* Ag7Ni2Cl11 (C2/m): r2SCAN+U (remark: the magnetic order is undecided) maximum local moment m_max 1.67 μ_B, saturation magnetisation μ_0M_s 0.11 T, energetic preference for ferromagnetism over the lowest-lying alternative ordering 0.0 meV per magnetic atom
* K3Fe4Ni2As6 (C2/m): r2SCAN maximum local moment m_max 2.73 μ_B, saturation magnetisation μ_0M_s 0.00 T, modulus of the electron spin polarization P(EF) 0.0 %, energetic preference for ferromagnetism over the lowest-lying alternative ordering -199 meV per magnetic atom
* copper pyroarsenate (C2/c): r2SCAN maximum local moment m_max 0.70 μ_B, saturation magnetisation μ_0M_s 0.00 T, energetic preference for ferromagnetism over the lowest-lying alternative ordering -27 meV per magnetic atom
* NiMn2TeO6 (P2_1/c): r2SCAN+U maximum local moment m_max 4.22 μ_B, saturation magnetisation μ_0M_s 0.00 T, energetic preference for ferromagnetism over the lowest-lying alternative ordering -14 meV per magnetic atom